DFT results

- Sc2SeO6 (space group No. 19): r²SCAN ΔH_f -2.43 eV/atom
- gamma-MoC (space group P-6m2), +1% biaxial strain in the (10-10) plane: MS2 volume per atom 10.5 Å3/atom
- GeSi2As3 (space group C2/m): r2SCAN+rVV10 calculated density 4.22 g cm⁻³, formation energy with respect to competing phases -1 meV/atom, cohesive energy per atom 3.91 eV/atom
- ZrSe2 (space group R-3m), at 300 K: r2SCAN+rVV10 phonon frequency below which 50% of the heat is carried 40 cm⁻¹, phonon frequency below which 90% of the heat is carried 120 cm⁻¹
- Co3Rh (space group No. 44): LDA average DOS within approximately ±0.2 eV of the Fermi level 1.253 states/eV per atom, avg. Fermi velocity v_F 2.560 10⁵ m/s, DOS spin polarization near E_F -2.73 %, maximum site-projected spin moment 1.621 μB, magnetocrystalline anisotropy energy (positive for an easy axis) -0.059 meV/atom, magnetocrystalline anisotropy constant K (K > 0 for an easy axis) -0.862 MJ/m³
- Ir(001)/Ga2O3(010) (β-gallia type) stack: r2SCAN+rVV10 with HSE06 band edges φ_Bn 1.05 eV [expt.: Ir on Ga2O3 (β): Schottky barrier for electrons 1.29 eV (n-type, e-beam evaporated contact, ideality factor 1.45, I-V)]
- Ra4ScWReO12 (space group R3m): r²SCAN volume per atom 14.9 Å3/atom
- La2SiO4(CN2) (space group P21/c): r²SCAN √⟨u_a²⟩ of N at 298 K 0.091 Å, root-mean-square displacement of nitrogen atoms along b at 298 K 0.092 Å, N c-axis RMS displacement at 298 K 0.107 Å
- AgVO5As (space group No. 14): HSE06 calculated VBM–CBM gap 2.92 eV
- SnCs2As2O6 (space group No. 164): r²SCAN root-mean-square displacement of Cs along one axis at 298 K 0.152 Å, root-mean-square displacement of Sn along one axis at 298 K 0.091 Å, root-mean-square displacement of As along one axis at 298 K 0.093 Å, root-mean-square displacement of O along one axis at 298 K 0.109 Å
- In4MgCa3 (space group No. 123): r²SCAN (remark: metallic, and in good metals electrons carry most of the heat) bulk/shear modulus ratio 1.88, v_l 3.81 km/s, transverse sound velocity 2.13 km/s, v_m 2.37 km/s, characteristic Debye temperature Θ 236 K, minimum lattice thermal conductivity κ_min 0.50 W/mK
- RhMgSr (space group No. 62): r²SCAN volume per atom 23.3 Å3/atom
- SnIrFeTi (space group No. 216): r²SCAN Ti 3d contribution to N(E_F) in states per eV per Ti atom 0.30, Fe 3d contribution to N(E_F) in states per eV per Fe atom 0.58, Ir 5d contribution to N(E_F) in states per eV per Ir atom 0.22, Sn 5s contribution to N(E_F) in states per eV per Sn atom 0.015, Sn 5p contribution to N(E_F) in states per eV per Sn atom 0.12
- Hf5B6 (space group Cmmm): r²SCAN plasma frequency 4.25 eV, root mean square (RMS) electron velocity on the Fermi surface 5.26 ×10⁵ m/s, ρ_0 × λ 14.9 ×10⁻¹⁶ Ω m², ω_p,min 2.80 eV, highest plasma frequency ω_p in any direction 6.02 eV, ρ × λ (best axis) 7.60 ×10⁻¹⁶ Ω m²
- Sc3Rh4Sb (space group R-3m): r²SCAN DOS at E_F 0.67 per eV per atom
- Pt2LaO4 (space group No. 88): r²SCAN reflectivity (450 nm) 18 %, reflectivity (550 nm) 10 %, reflectivity (633 nm) 11 %, reflectivity (650 nm) 13 %
- WIrO6 (space group No. 14), at 300 K: r²SCAN median mean free path Λ of thermal energy carriers 18 nm, median group velocity v_g of the heat carriers 4.3 km/s, κ-weighted median phonon relaxation time 4.0 ps
- SnCaBa (space group No. 129): HSE06 calculated VBM–CBM gap 0.64 eV
- Ag4Ba2SbAs3 (space group No. 115): r²SCAN (remark: metallic, and in good metals electrons carry most of the heat) bulk/shear modulus ratio 2.81, v_l 3.59 km/s, transverse sound velocity 1.76 km/s, v_m 1.98 km/s, characteristic Debye temperature Θ 203 K, minimum lattice thermal conductivity κ_min 0.47 W/mK
- anosovite-type Ta3N5, holes: HSE06 with spin–orbit coupling maximum S²σ/τ at 300 K 12 ×10¹⁰ W/(m K² s), maximum S²σ/τ at 600 K 28 ×10¹⁰ W/(m K² s), maximum S²σ/τ at 900 K 41 ×10¹⁰ W/(m K² s)
- MgV2Rh3 (space group P4/mmm): r²SCAN maximum spin moment within an atomic sphere 1.01 μB
- Fm-3m Au(110) on Fm-3m PbF2(110): r2SCAN+rVV10 (remark: this method failed a lab check: work of separation) interface separation energy 0.647 J/m2
- InGa2Te2Se (space group Cm), -3% biaxial strain in the (001) plane: PBEsol+D3(BJ) calculated VBM–CBM gap 1.14 eV
- C4H10CaN8O6 (space group No. 2): r2SCAN+rVV10 B_0 33 GPa